[DFT-PBEsol] PtCaP in P63/mmc: unit cell volume (Z = 2) = 117.5 Å³